Computed values

MnMoN$_2$ [P6$_3$/mmc, hexagonal]; r2SCAN+SOC; magnetic anisotropy constant K: 0.19 MJ/m³; MCA energy: 0.047 meV per magnetic atom
CsFeS$_2$ [Immm, orthorhombic]; r2SCAN+SOC; magnetic anisotropy constant K: 0.14 MJ/m³; MCA energy: 0.10 meV per magnetic atom